Computed values

r2SCAN meta-GGA run on monoclinic NbVO5 (C2/m) finished: unit-cell volume = 328.2 Å³, number of formula units Z = 4
r2SCAN meta-GGA run on TlCu2O2 (Imma) finished: unit-cell volume = 300.4 Å³, number of atoms in the cell = 20
DFT (PBEsol) run on monoclinic Si3Ge (C2/m) finished: unit-cell volume = 329.9 Å³, number of formula units Z = 4, volume per atom = 20.62 Å³
HSE06 hybrid DFT run on monoclinic NaLiZnPbSe4 (Pc) finished: unit-cell volume (Z = 2) = 447.6 Å³, volume per atom = 27.98 Å³
r2SCAN+rVV10 run on GeTe (R-3m) finished: unit-cell volume (hexagonal axes) = 341.8 Å³, number of atoms in the cell = 12, volume per atom = 28.48 Å³
r2SCAN meta-GGA run on rhombohedral Nb4W2PtCu (R-3m) finished: unit-cell volume (hexagonal axes) = 395.4 Å³, number of formula units Z = 3, volume per atom = 16.47 Å³
PET-OMAD-S (machine-learned potential) run on rhombohedral Hf2ZrNb2N5 (R3m) finished: unit-cell volume (hexagonal axes) = 333.2 Å³, number of atoms in the cell = 30
r2SCAN meta-GGA run on monoclinic Rb2SiS3 (C2/m) finished: unit-cell volume (24 atoms) = 720.7 Å³
r2SCAN meta-GGA run on rhombohedral Y8C3OS3 (R-3m) finished: unit-cell volume (hexagonal axes) = 876.1 Å³, number of atoms in the cell = 45
r2SCAN meta-GGA run on hexagonal ThMgAlH (P-6m2) finished: unit-cell volume (4 atoms) = 75.88 Å³
DFT-LDA run on orthorhombic Al3PAs2 (Imm2) finished: unit-cell volume (Z = 2) = 257.4 Å³
PBE+U run on rhombohedral RbCr11O17 (R3m) finished: unit-cell volume (hexagonal axes, 87 atoms) = 1134 Å³
DFT (PBE) run on hexagonal ScInO3 (P63/mmc) finished: unit-cell volume (Z = 2) = 134.1 Å³
r2SCAN meta-GGA run on tetragonal NbMoO4 (I41md) finished: unit-cell volume (Z = 4) = 274.1 Å³
DFT (PBE) run on trigonal VNbN2 (P3m1) finished: unit-cell volume (4 atoms) = 47.87 Å³, volume per atom = 11.97 Å³
DFT (PBEsol) run on MgCd5Se6 (R3) finished: unit-cell volume (hexagonal axes) = 1004 Å³, number of atoms in the cell = 36, volume per atom = 27.89 Å³